When Zn2PdNiAs2 [P-4m2] (-0.75% [100] uniaxial strain) is calculated with r²SCAN, the lowest optical phonon at the zone centre (negative if imaginary) is 66.68 cm⁻¹.
When Zn2Si [Fm-3m] is calculated with LDA, the lowest optical phonon at the zone centre (negative if imaginary) is 135.7 cm⁻¹.
We ran PBEsol on Co2RuScC [P4/mmm] (+1% (001) biaxial strain) and found that its lowest optical phonon at the zone centre (negative if imaginary) is 162.0 cm⁻¹.
We ran PBEsol on PdPt6Ti [P4/mmm] (+2% (001) biaxial strain) and found that its lowest optical phonon at the zone centre (negative if imaginary) is 89.47 cm⁻¹.
When Cu5Ni [P2/m] is calculated with EAM (force field), the lowest optical phonon at the zone centre (negative if imaginary) is 94.63 cm⁻¹.
When CrB-type ScSi [Cmcm] (-1% uniaxial strain along [010]) is calculated with CHGNet 0.3.0 (machine-learned potential), the lowest optical phonon at the zone centre (negative if imaginary) is 66.82 cm⁻¹.
We ran HSE06 on Hf2TiNbN [P4/mmm] and found that its lowest optical phonon at the zone centre (negative if imaginary) is 129.3 cm⁻¹.
When CuTi2ZrN [P4/mmm] is calculated with r²SCAN, the lowest optical phonon at the zone centre (negative if imaginary) is 102.7 cm⁻¹.
When SrPt4O8 [R-3m] (on the lattice of SrNi4O8) is calculated with r²SCAN, the lowest optical phonon at the zone centre (negative if imaginary) is -301.7 cm⁻¹.
When Cu3Au-type Ir3Nb (+0.75% (001) biaxial strain) is calculated with HSE06, the lowest optical phonon at the zone centre (negative if imaginary) is 137.4 cm⁻¹.
We ran PET-OMat-S (machine-learned potential) on Al2Mn7O6 [C2/m] and found that its lowest optical phonon at the zone centre (negative if imaginary) is 18.32 cm⁻¹.
We ran HSE06 on Re2CoZn [P4mm] (on the lattice of Mn2CoZn) and found that its lowest optical phonon at the zone centre (negative if imaginary) is 77.56 cm⁻¹.